HoPdCu4 [#216] by r2SCAN meta-GGA => volume per atom 14.2 Å³/atom
Pa2C2S [#164] by r2SCAN meta-GGA => density 9.58 g cm⁻³, energy relative to competing phases 10 meV per atom, atomization energy per atom 7.23 eV atom⁻¹
LiHCO2·H2O [#38] by vdW-DF3-opt2 => density 1.49 g cm⁻³, energy relative to competing phases 89 meV per atom
calcium subnitride (Ca2N) [#166] by PET-OMAD-S (machine-learned potential) => elastic tensor component C44 1.85 GPa, Poisson's ratio νH in the Hill approximation 0.229
chalcopyrite silver aluminum disulfide [#122] by PET-OMAD-S (machine-learned potential) => arithmetic mean of the Voigt and Reuss shear moduli 18.58 GPa, E_VRH 51.29 GPa, elastic tensor component C11 90.11 GPa, elastic tensor component C12 65.94 GPa, elastic tensor component C13 61.66 GPa, elastic tensor component C33 84.57 GPa
Hf2Ta3 [#12] by DFT-LDA => enthalpy of formation 0.09 eV atom⁻¹
Cu2Al3 [#164], (0001) plane strained biaxially by +1.6%, remaining dimensions unchanged by EAM (force field) => min. optical phonon freq. at Γ (imag. as negative) 94.01 cm^-1
antiperovskite Ni3ZnC by DFT (PBE) => calculated energy band gap 0.00 eV
Ba3Lu2S6 [#139] by DFT (PBE) => calculated energy band gap 1.53 eV
Cs2IrF6 [P-3m1] by HSE06 hybrid DFT => calculated direct gap Eg^dir 2.23 eV
Ba2SnPoO6 [Fm-3m] by HSE06 hybrid DFT => calculated energy band gap 2.58 eV
La(OH)3·H2O [Cm] by r2SCAN+D4 => volume per atom 9.6 Å³/atom
RbAgHfTe3 [#11] by r2SCAN+rVV10 => enthalpy of formation -0.91 eV atom⁻¹
TiAgIr2 [#123] by DFT (PBE) => calculated energy band gap 0.00 eV
magnesium metasilicate ilmenite by DFT (PBEsol) => arithmetic mean of the Voigt and Reuss shear moduli 125.8 GPa, E_VRH 312.5 GPa, elastic tensor component C11 438.4 GPa, elastic tensor component C12 147.2 GPa, elastic tensor component C13 80.20 GPa; vs measured: shear modulus = 132 GPa (ilmenite structure, 298 K, isotropic average), C11 = 472 GPa (ilmenite, single crystal), C12 = 168 GPa (ilmenite, single crystal), C13 = 70 GPa (ilmenite, single crystal); MgSiO3 (phase not stated): Young's modulus = 90 GPa (ceramic)
Pr3Al4Si6 [#164] by r2SCAN meta-GGA => density 4.21 g cm⁻³, energy relative to competing phases 19 meV per atom, density of states at the Fermi energy 0.29 per eV per atom
Sr3In [#225] by r2SCAN meta-GGA => density 3.92 g cm⁻³, energy relative to competing phases 157 meV per atom, atomization energy per atom 2.13 eV atom⁻¹, density of states at the Fermi energy 0.68 per eV per atom
6H-carborundum, initially P63mc by DFT (PBEsol) => min. optical phonon freq. at Γ (imag. as negative) 139.7 cm^-1, lattice thermal conductivity κ⊥ (normal to c) at room temperature 411.8 W m⁻¹ K⁻¹; vs measured: thermal conductivity = 4.9 W/(cm K) (6H, in the basal plane, 298 K)
ScTeBr [#59] by r2SCAN+D4 => density 4.56 g cm⁻³, energy relative to competing phases 23 meV per atom
MoCoCu2 [P4mm] by DFT (PBEsol) => directionally averaged resistivity–mean free path product 9.903 10⁻¹⁶ Ω m², (ρλ)_ab 7.901 10⁻¹⁶ Ω m², c-axis resistivity scaling figure of merit (ρ0λ) 20.09 10⁻¹⁶ Ω m², Poisson's ratio νH in the Hill approximation 0.318, isotropic aggregate VP 5.753 km/s, aggregate shear-wave velocity VS 2.972 km/s
Li2MgZrO4 [#119] by r2SCAN+rVV10 => net spin moment 0.00 μB per atom
NaGeBr3 [#9] by r2SCAN+rVV10 => energy relative to competing phases 19 meV per atom
CsZnFeTe3 [#40] by r2SCAN+rVV10 => enthalpy of formation -0.58 eV atom⁻¹
LiMg2In2 [#63], wavelength: 300, thickness: 10 by PBEsol, from the optical spectrum => plasma frequency of the conduction electrons 6.45 eV